Calculated properties

TaV3Cu4 (space group Pmm2) | MS0 | unit cell volume 103.6 Å³ | number of atoms in the cell 8